With r²SCAN, we obtain for GeHf4InN2 (P-6m2, no. 187) an energy above the convex hull of 90 meV per atom, an energy of cohesion of 6.32 eV atom⁻¹, an electronic DOS g(E_F) of 0.36 per eV per atom, an unrenormalised electronic heat capacity coefficient of 6.80 mJ/(mol K²), a ρ_calc of 12.09 g/cm³ and a formation energy per atom including spin-orbit coupling of -1.160 eV atom⁻¹.
With PBEsol+DMFT, we obtain for AlRu2Sc3 (P4/mmm, no. 123) a coefficient of the T-linear term in the electronic heat capacity of 8.124 mJ/(mol K²).
With r²SCAN, we obtain for Ni5Pt6Ga (Immm) an energy above the convex hull of 7 meV per atom, an energy of cohesion of 5.25 eV atom⁻¹, an electronic DOS g(E_F) of 0.88 per eV per atom, an unrenormalised electronic heat capacity coefficient of 25.0 mJ/(mol K²), a ρ_calc of 15.91 g/cm³ and a formation energy per atom including spin-orbit coupling of -0.223 eV atom⁻¹.
With r²SCAN, we obtain for Al6FeIr5 (Cmmm, no. 65) an energy above the convex hull of 0.0 meV per atom, an energy of cohesion of 6.09 eV atom⁻¹, an electronic DOS g(E_F) of 0.11 per eV per atom, an unrenormalised electronic heat capacity coefficient of 3.2 mJ/(mol K²), a ρ_calc of 12.47 g/cm³ and a formation energy per atom including spin-orbit coupling of -0.911 eV atom⁻¹.
Calculations on TlPd2F8 (C2/c) with r²SCAN yield an energy above the convex hull of 99 meV per atom, an energy of cohesion of 3.13 eV atom⁻¹, an electronic DOS g(E_F) of 0.20 per eV per atom, an unrenormalised electronic heat capacity coefficient of 5.2 mJ/(mol K²), a ρ_calc of 5.53 g/cm³ and a formation energy per atom including spin-orbit coupling of -1.546 eV atom⁻¹.
Calculations on Bi2S3 (R-3m, no. 166) with r²SCAN+rVV10, harmonic yield an upper edge divided by lower edge of the lowest-frequency gap in the r2SCAN phonon spectrum (set to 1 without a gap) of 1, a DFT-r2SCAN zero point energy of 27.7 meV per atom and a phonon entropy at 298 K calculated with r2SCAN of 191.5 J/(mol K). Measurements on Bi2S3 (bismuthinite, Pnma) find a standard entropy of 200.4 J/(mol K) (298 K).
With PBEsol+DMFT, we obtain for Ti4IrCo (P4/mmm) a coefficient of the T-linear term in the electronic heat capacity of 10.518 mJ/(mol K²).
Calculations on ScV2 (I4/mmm, no. 139) with r²SCAN yield an energy above the convex hull of 104 meV per atom, an energy of cohesion of 4.35 eV atom⁻¹, an electronic DOS g(E_F) of 1.27 per eV per atom, an unrenormalised electronic heat capacity coefficient of 9.00 mJ/(mol K²) and a ρ_calc of 4.67 g/cm³.
Calculations on NPa (Fm-3m, no. 225) with r²SCAN, harmonic, at constant volume yield a C_V(298 K) from r2SCAN harmonic phonons of 42.6 J/(mol K).
Calculations on CeCl6CuK (C2/c, no. 15) with r²SCAN+rVV10 yield an energy above the convex hull of 78 meV per atom, an energy of cohesion of 3.86 eV atom⁻¹, an electronic DOS g(E_F) of 1.08 per eV per atom, an unrenormalised electronic heat capacity coefficient of 22.95 mJ/(mol K²) and a ρ_calc of 2.91 g/cm³.
Calculations on V5RhGe2 (P-4m2) with r²SCAN yield an energy above the convex hull of 0.0 meV per atom, an energy of cohesion of 5.03 eV atom⁻¹, an electronic DOS g(E_F) of 0.76 per eV per atom, an unrenormalised electronic heat capacity coefficient of 14.24 mJ/(mol K²) and a ρ_calc of 7.88 g/cm³.
With r²SCAN, we obtain for Ca5Sn3H (I4/mcm) an energy above the convex hull of 0.0 meV per atom, an energy of cohesion of 3.27 eV atom⁻¹, an electronic DOS g(E_F) of 0.64 per eV per atom, an unrenormalised electronic heat capacity coefficient of 13.59 mJ/(mol K²), a ρ_calc of 3.72 g/cm³ and a formation energy per atom including spin-orbit coupling of -0.771 eV atom⁻¹.